Calculated properties

Crystal	Space group	Case	Method	Remark	Result
monoclinic RbZn4(BO3)3	P2/c	interstitial H	r2SCAN with HSE06 band edges	-	transition level above valence band (+1/-1) 3.57 eV; transition level below conduction band (+1/-1) 1.20 eV
monoclinic Ca2MgN2	P21/c	-	r2SCAN	-	mean phonon frequency (Ca) 219 cm-1; mean phonon frequency (Mg) 316 cm-1; mean phonon frequency (N) 398 cm-1
tetragonal Fe2ZnAl3	P4/mmm	-	r2SCAN	-	permittivity at 633 nm (ε1) 3.2; permittivity at 633 nm (ε2) 21
tetragonal Pt2AgCu3	P4/mmm	-	PBEsol	-	bulk modulus 190 GPa
monoclinic Ba2NiMnClF7	P21/m	-	r2SCAN+U	-	formation energy -3.29 eV/atom
Be2HgZnSe4	Cm	As substituting for Se (next to 3 Be and 1 Zn), 6.25% As	HSE06	-	calculated widest gap near the Fermi level 1.917 eV; calculated gap between filled and empty levels 0.000 eV
monoclinic Ga2ZrCl6	P21/c	-	r2SCAN+rVV10	-	volume 26.5 Å³/atom
monoclinic ZrO2	-	Al replacing Zr	r2SCAN with HSE06 band edges	further charges may be stable	emission width at 300 K (electron capture at charge 0) 0.67 eV
orthorhombic La5CoGa2	Pbam	-	r2SCAN	-	volume 28.9 Å³/atom
ZnGaPS	R3m	(11-20) surface, ending in ZnGaPS over ZnGaPS	r2SCAN	-	outer atoms move out from slab middle (Zn) -0.43 Å; outer atoms move out from slab middle (Ga) -0.43 Å; outer atoms move out from slab middle (P) 0.24 Å; outer atoms move out from slab middle (S) 0.05 Å
amorphous Fe68P18B7Hf7	-	-	r2SCAN	a learned potential made the glass	density 7.793 g/cm³; mean coordination 11.8; mean bond length 2.569 Å; formation energy -0.170 eV/atom
rhombohedral BaHf(BO3)2	R-3c	B vacancy	r2SCAN with HSE06 band edges	further charges may be stable	zero phonon line (electron capture at charge -2) 3.83 eV; relaxation energy (electron capture at charge -2) 1.27 eV; mean phonon energy (electron capture at charge -2) 64 meV; lower bound on the Huang Rhys factor (electron capture at charge -2) 19.9; classical barrier to nonradiative capture (electron capture at charge -2) 1.29 eV; emission peak if radiative (electron capture at charge -2) 2.56 eV